Fr3Cd2Cl7 (space group I4/mmm) / r2SCAN+rVV10 / E_above_hull: 0.0 meV atom⁻¹ / theoretical density: 4.97 g/cm^3 / spin-orbit-corrected formation energy per atom: -1.915 eV/atom